Task: estimate the HSE result for CuMoSe4 (P-1) (P-1 site ordering, fraction of unlike pairs = 67%) (remark: doubtful: it includes the strain energy of another functional's geometry).
Answer: relative energy taking the P-1 atomic ordering with 0% unlike-species pairs as zero 23.81 meV/atom